{"formula": "scheelite-type barium tungstate", "sg": "I4₁/a", "xc": "r2SCAN", "unit-cell volume [Å³]": 404.6, "number of atoms in the cell": 24, "volume per atom [Å³]": 16.86}
{"formula": "tetragonal CeAsSb", "sg": "P4/nmm", "xc": "HSE06", "unit cell volume (6 atoms) [Å³]": 147.9, "volume per atom [Å³]": 24.66}
{"formula": "RbPtPaTe3", "sg": "Cmcm", "xc": "r2SCAN+rVV10", "cell volume (24 atoms) [Å³]": 761.8, "volume per atom [Å³]": 31.74}
{"formula": "monoclinic ZnSiTe₃", "sg": "C2/m", "xc": "vdW-DF3-opt2", "unit cell volume (Z = 4) [Å³]": 636.4}
{"formula": "SiBPF10", "sg": "Cm", "xc": "r2SCAN+rVV10", "unit-cell volume [Å³]": 383.5, "number of atoms in the cell": 26}
{"formula": "monoclinic In₆Te₂SeS₃", "sg": "Cm", "xc": "r2SCAN+D4", "volume of the conventional unit cell (24 atoms) [Å³]": 729.3, "volume per atom [Å³]": 30.39}
{"formula": "monoclinic NbBi₂KO₆", "sg": "C2/m", "xc": "SevenNet-0 (machine-learned potential)", "unit cell volume (40 atoms) [Å³]": 656.3}
{"formula": "monoclinic Bi₄Te₃", "sg": "C2/m", "xc": "SG4", "cell volume V [Å³]": 465.7, "number of atoms in the cell": 14}
{"formula": "CdAl2O4", "sg": "Pnma", "xc": "MACE-MPA-0 (machine-learned potential)", "unit cell volume [Å³]": 303.3, "number of formula units Z": 4}
{"formula": "orthorhombic caesium tantalate", "sg": "Cmcm", "xc": "r2SCAN", "unit cell volume (Z = 4) [Å³]": 433.2, "volume per atom [Å³]": 21.66}
{"formula": "orthorhombic MnSeI", "sg": "Pmmn", "xc": "r2SCAN+rVV10", "cell volume [Å³]": 167.6, "number of formula units Z": 2, "volume per atom [Å³]": 27.93}
{"formula": "trigonal Al₂NiCo₂Ru", "sg": "P3m1", "xc": "PET-OMat-S (machine-learned potential)", "unit cell volume (Z = 1) [Å³]": 72.40}
{"formula": "Hf2TiBi", "sg": "Cmcm", "xc": "PBEsol", "conventional cell volume [Å³]": 348.4, "number of atoms in the cell": 16}
{"formula": "trigonal PdAgSrF₆", "sg": "P3̄1c", "xc": "r2SCAN", "unit cell volume [Å³]": 269.5, "number of formula units Z": 2}
{"formula": "cesium bismuth bromide perovskite", "xc": "r2SCAN+rVV10", "volume of the conventional unit cell [Å³]": 529.1, "number of formula units Z": 1, "volume per atom [Å³]": 37.79}
{"formula": "PtAs", "sg": "P63/mmc", "xc": "AM05", "unit cell volume (Z = 2) [Å³]": 69.89}